First-principles data

With DFT (r2SCAN), we obtain for Li₂O₁₁Ta₄ (R3̄c, rhombohedral) a ΔE_f of -3.0 eV/atom.
Calculations on wurtzite magnesium telluride with MS2 yield a ΔE_f of -0.9 eV/atom. In the lab, it shows a formation enthalpy of -209.2 kJ/mol (wurtzite, 298 K).
Calculations on Pd₅Te₄ (P4/mmm, tetragonal) with r2SCAN+rVV10 yield a ΔE_f of -0.1 eV/atom.
With DFT (r2SCAN), we obtain for tetragonal barium peroxide a ΔE_f of -2.1 eV/atom. As measured, BaO2 (I4/mmm) has a formation enthalpy of -635.93 kJ/mol (298 K).
Calculations on BGaInP₃ (P3m1, trigonal) with AM05 yield a ΔE_f of 0.0 eV/atom.
With DFT (r2SCAN), we obtain for As₄La₂NiPd₃ (C222, orthorhombic) a ΔE_f of -1.0 eV/atom.
Calculations on Hg2Cd3Se5 (I-4m2) with r2SCAN+rVV10 yield a ΔE_f of -0.5 eV/atom.
Calculations on Nb₃O₈Sn (P2, monoclinic) with DFT-LDA (remark: doubtful: it includes the strain energy of another functional's geometry) yield a ΔE_f of -2.7 eV/atom.